DFT results

formula, space group, case, functional, remark, result
tetragonal BeCdSe2, I-42d, -, LDA, -, reciprocal of the direction-averaged inverse hole effective mass 0.322 m_0
cubic ordered Ga0.25Al0.75P, P-43m, -, LDA, -, reciprocal of the direction-averaged inverse hole effective mass 0.315 m_0
MgCd3Zn6S10, Pm, -, PBEsol, -, reciprocal of the direction-averaged inverse hole effective mass 0.491 m_0
tetragonal ordered Mg0.2Zn0.8Se, I-4m2, -, r2SCAN+D4, -, reciprocal of the direction-averaged inverse hole effective mass 0.348 m_0
orthorhombic VNO2F6, Cmmm, -, r2SCAN+D3(BJ), doubtful, reciprocal of the direction-averaged inverse hole effective mass 5.441 m_0
Zn2STe, I-42d, -, PBEsol, -, reciprocal of the direction-averaged inverse hole effective mass 0.291 m_0
trigonal ordered Si0.5Sn0.5, P3m1, -1.5% biaxial strain parallel to (0001), r²SCAN, -, reciprocal of the direction-averaged inverse hole effective mass 0.142 m_0; strain-induced change in total energy 6.067 meV atom⁻¹; mean in-plane stress (negative in compression) -2.430 GPa
rhombohedral SrMgBr2, R-3m, -, PBEsol, -, reciprocal of the direction-averaged inverse hole effective mass 0.405 m_0; C11 15.45 GPa; C12 3.34 GPa; C13 1.14 GPa; C33 7.83 GPa
SiGe3S8, P1, -, rVV10, doubtful, reciprocal of the direction-averaged inverse hole effective mass 1.414 m_0
rock-salt MgS, Fm-3m, -, SCAN, -, reciprocal of the direction-averaged inverse hole effective mass 0.529 m_0
tetragonal Cs2WO4, I-42m, -, PBEsol, doubtful, reciprocal of the direction-averaged inverse hole effective mass 6.090 m_0
orthorhombic GaInSe3, Cmc21, -, rev-vdW-DF2, -, reciprocal of the direction-averaged inverse hole effective mass 0.579 m_0